{"compound": "tetragonal Al₂SbP", "space_group": "I4̄2d, #122", "method": "an optimally tuned hybrid (PBE-based)", "optimally tuned short-range exact-exchange fraction [%]": 29.2, "spatial spread of the Wannier orbital on which the hybrid functional is tuned [Å²]": 4.22}
{"compound": "tetragonal Cd₃GeO₅", "space_group": "P4/nmm, #129", "method": "an optimally tuned hybrid (PBE-based)", "optimally tuned short-range exact-exchange fraction [%]": 19.7, "spatial spread of the Wannier orbital on which the hybrid functional is tuned [Å²]": 1.19}
{"compound": "chalcopyrite CdSnP₂", "method": "an optimally tuned hybrid (PBE-based)", "optimally tuned short-range exact-exchange fraction [%]": 20.2, "spatial spread of the Wannier orbital on which the hybrid functional is tuned [Å²]": 3.76}
{"compound": "Ag2ZnIn2S5", "space_group": "Cm", "method": "an optimally tuned hybrid (PBE-based)", "optimally tuned short-range exact-exchange fraction [%]": 28.5, "spatial spread of the Wannier orbital on which the hybrid functional is tuned [Å²]": 2.08}
{"compound": "orthorhombic Sr₃In₂P₄", "space_group": "Pnnm, #58", "method": "an optimally tuned hybrid (PBE-based)", "optimally tuned short-range exact-exchange fraction [%]": 23.6, "spatial spread of the Wannier orbital on which the hybrid functional is tuned [Å²]": 3.21}